DFT results

At the DFT-r2SCAN level, tetragonal N3Nb4 shows a 1D u_rms(Nb) at 298 K of 0.060 angstrom and a 1D u_rms(N) at 298 K of 0.064 angstrom. According to r²SCAN+rVV10, tetragonal AlBiGaSe4 [P4/nnc] has a 1D u_rms(Bi) at 298 K of 0.115 angstrom, a 1D u_rms(Ga) at 298 K of 0.113 angstrom, a 1D u_rms(Al) at 298 K of 0.107 angstrom and a 1D u_rms(Se) at 298 K of 0.110 angstrom. According to DFT-r2SCAN, hexagonal GeZr2 [P-62m] has a 1D u_rms(Zr) at 298 K of 0.067 angstrom and a 1D u_rms(Ge) at 298 K of 0.073 angstrom. According to DFT-r2SCAN, KH [Fm-3m] has a 1D u_rms(K) at 298 K of 0.159 angstrom and a 1D u_rms(H) at 298 K of 0.202 angstrom. According to DFT-r2SCAN, Sr2InAlO5 [Cmc21] has a 1D u_rms(Sr) at 298 K of 0.083 angstrom, a 1D u_rms(In) at 298 K of 0.073 angstrom, a 1D u_rms(Al) at 298 K of 0.076 angstrom and a 1D u_rms(O) at 298 K of 0.084 angstrom. According to DFT-r2SCAN, orthorhombic B2C2Mg [Cmce] has a 1D u_rms(Mg) at 298 K of 0.080 angstrom, a 1D u_rms(B) at 298 K of 0.062 angstrom and a 1D u_rms(C) at 298 K of 0.064 angstrom. According to DFT-r2SCAN, Ho6WO12 [R-3] has a 1D u_rms(Ho) at 298 K of 0.065 angstrom, a 1D u_rms(W) at 298 K of 0.055 angstrom and a 1D u_rms(O) at 298 K of 0.078 angstrom. According to DFT-r2SCAN, β-NaFeO2-type CdGeN2 has a 1D u_rms(Cd) at 298 K of 0.079 angstrom, a 1D u_rms(Ge) at 298 K of 0.058 angstrom and a 1D u_rms(N) at 298 K of 0.071 angstrom. According to DFT-r2SCAN, Y7ScO12 [C2/c] has a 1D u_rms(Y) at 298 K of 0.062 angstrom, a 1D u_rms(Sc) at 298 K of 0.067 angstrom and a 1D u_rms(O) at 298 K of 0.074 angstrom. According to DFT-r2SCAN, trigonal As2MgO6 [P-31m] has a 1D u_rms(Mg) at 298 K of 0.076 angstrom, a 1D u_rms(As) at 298 K of 0.054 angstrom and a 1D u_rms(O) at 298 K of 0.066 angstrom. According to r²SCAN+rVV10, monoclinic As2BK3 [C2/c] has a 1D u_rms(K) at 298 K of 0.175 angstrom, a 1D u_rms(B) at 298 K of 0.136 angstrom and a 1D u_rms(As) at 298 K of 0.159 angstrom. According to DFT-r2SCAN, BaIn2(P2O7)2 [C2/c] has a 1D u_rms(Ba) at 298 K of 0.141 angstrom, a 1D u_rms(In) at 298 K of 0.074 angstrom, a 1D u_rms(P) at 298 K of 0.076 angstrom and a 1D u_rms(O) at 298 K of 0.104 angstrom. According to r²SCAN+rVV10, monoclinic C4H14Al2N2O10P2 [P2_1/c] has a 1D u_rms(N) at 298 K of 0.118 angstrom, a 1D u_rms(H) at 298 K of 0.181 angstrom, a 1D u_rms(Al) at 298 K of 0.083 angstrom, a 1D u_rms(C) at 298 K of 0.128 angstrom, a 1D u_rms(P) at 298 K of 0.084 angstrom and a 1D u_rms(O) at 298 K of 0.111 angstrom. According to DFT-r2SCAN, orthorhombic AlCa2GaO5 [Ima2] has a 1D u_rms(Ca) at 298 K of 0.076 angstrom, a 1D u_rms(Ga) at 298 K of 0.066 angstrom, a 1D u_rms(Al) at 298 K of 0.072 angstrom and a 1D u_rms(O) at 298 K of 0.078 angstrom. According to r²SCAN+rVV10, tetragonal Ba10Bi4O3 [I4/mmm] has a 1D u_rms(Ba) at 298 K of 0.124 angstrom, a 1D u_rms(Bi) at 298 K of 0.112 angstrom and a 1D u_rms(O) at 298 K of 0.122 angstrom. At the r²SCAN+U level, alpha-MnO4S shows a 1D u_rms(Mn) at 298 K of 0.097 angstrom, a 1D u_rms(S) at 298 K of 0.080 angstrom and a 1D u_rms(O) at 298 K of 0.105 angstrom.